Calculated properties

formula & symmetry & system & method & percentage ratio of third-order to harmonic forces under classical thermal sampling & 4ph percentage of the scattering rate of heat-carrying modes & 100 × κ$_C$/(κ$_P$ + κ$_C$) \\
\hline
wadsleyite (Mg2SiO4) & Imma & at 600 K & DFT (r2SCAN) & 19 & 7 & 14 \\